First-principles data

r²SCAN run on NbZrGeC (P-3m1) finished: plasma frequency = 4.14 eV, rms Fermi velocity = 5.33 ×10⁵ m/s, resistivity times mean free path = 16.1 ×10⁻¹⁶ Ω m², lowest plasma frequency = 3.26 eV, highest plasma frequency = 4.52 eV, resistivity times mean free path along best axis = 13.4 ×10⁻¹⁶ Ω m²